First-principles data

TiRhIrIn (space group #119) | r2SCAN meta-GGA | In 5s orbital occupancy per atom 1.1 | band center ε_5s − E_F of occupied In states -7.01 eV | In 5p orbital occupancy per atom 2.4 | band center ε_5p − E_F of occupied In states -3.92 eV
CsTiSeS2 (space group #2) | r²SCAN+rVV10 | Cs 5p orbital occupancy per atom 6.0 | centre of gravity of the occupied Cs 5p states with respect to the top of the valence band -7.84 eV | Ti 3d orbital occupancy per atom 2.6 | Se 4p orbital occupancy per atom 4.5 | centre of gravity of the occupied Se 4p states with respect to the top of the valence band -1.97 eV | S 3p orbital occupancy per atom 4.7
C26H48Cl2P2Pd (space group P1) | r²SCAN+rVV10 | Pd 4d orbital occupancy per atom 9.0 | centre of gravity of the occupied Pd 4d states with respect to the top of the valence band -1.65 eV | C 2p orbital occupancy per atom 3.3 | P 3p orbital occupancy per atom 2.8 | H 1s orbital occupancy per atom 0.7 | centre of gravity of the occupied H 1s states with respect to the top of the valence band -4.80 eV
C8H7F3O6PbS (space group #2) | r²SCAN+rVV10 | F 2p orbital occupancy per atom 5.1 | centre of gravity of the occupied F 2p states with respect to the top of the valence band -6.70 eV